At the r2SCAN+rVV10 level, monoclinic CaPb2Br6 (space group C2/m, monoclinic) shows an average nearest-neighbor distance for bromine atoms of 2.915 Å.